Compound & Symmetry & Theory & Mean atomic volume [A^3/atom] \\
\hline
monoclinic ordered Ga₀.₇₅Al₀.₂₅P₀.₅As₀.₅ & Pm, no. 6 & DFT-PBE & 22.2 \\
half-Heusler titanium cobalt antimonide & - & DFT-r2SCAN & 16.7 \\